First-principles data

crystal, space group, method, remark, result
O5 Sb2, "C2/c, no. 15", r²SCAN with spin–orbit coupling, "The undoped crystal's own electrons and holes change the coefficient by 10 μV/K or more up to 10¹⁸ per cm³ at 900 K, and the second set's often at heavier doping and lower temperature too. Those values hang on the gap, and on giving electrons and holes the same relaxation time. r2SCAN usually makes a gap too narrow. HSE06 gives these bands a gap of 2.34 eV", "thermopower S (undoped, T = 900 K) -682 μV/K"
ordered SnSe₁.₅S₀.₅, "P1̄, no. 2", HSE06 with spin–orbit coupling, -, "thermopower S (undoped, T = 600 K) -503 μV/K; thermopower S (undoped, T = 900 K) -394 μV/K"
Sb1 Se3 Y1, "P2₁/m, no. 11", r²SCAN with spin–orbit coupling, "The undoped crystal's own electrons and holes change the coefficient by 10 μV/K or more up to 10¹⁸ per cm³ at 900 K, and the second set's often at heavier doping and lower temperature too. Those values hang on the gap, and on giving electrons and holes the same relaxation time. r2SCAN usually makes a gap too narrow. HSE06 gives these bands a gap of 1.27 eV", "thermopower S (undoped, T = 600 K) -150 μV/K; thermopower S (undoped, T = 900 K) -142 μV/K"
Nb2Be17, R-3m, r²SCAN with spin–orbit coupling, "The undoped crystal's own electrons and holes change the coefficient by 10 μV/K or more up to 10²¹ per cm³ at 300 K, up to 10²¹ at 600 K and up to 10²¹ at 900 K, and the second set's often at heavier doping and lower temperature too. Those values hang on the overlap, and on giving electrons and holes the same relaxation time", "thermopower S (undoped, T = 300 K) 4 μV/K; thermopower S (undoped, T = 600 K) 8 μV/K; thermopower S (undoped, T = 900 K) 11 μV/K"